DFT results

[LDA] Ti₂SiO₂ in I4̄m2, No. 119: cell volume V (10 atoms) = 150.0 Å³
[r²SCAN+rVV10] Pt₄Pd₆LiZn in I4/mmm, No. 139: volume of the unit cell = 343.4 Å³, number of formula units Z = 2
[SevenNet-l3i5 (machine-learned potential)] Cd₄SeTe₃ in Pmm2, No. 25: cell volume V = 277.9 Å³, number of atoms in the cell = 8
[r²SCAN] NaLiRhO₃ in C2/m, No. 12: unit-cell volume (24 atoms) = 241.7 Å³
[r²SCAN] LiIn2Bi in P4/mmm: cell volume V (4 atoms) = 100.6 Å³
[TM] Pb₃In₂O₆ in I4/mmm, No. 139: cell volume V = 353.3 Å³, number of atoms in the cell = 22, volume per atom = 16.06 Å³
[r²SCAN] CuTi₄S₈ in F4̄3m, No. 216: cell volume V = 975.5 Å³, number of formula units Z = 4
[PBEsol] Pt2NiAgAl8 in P2/m: unit cell volume (12 atoms) = 174.7 Å³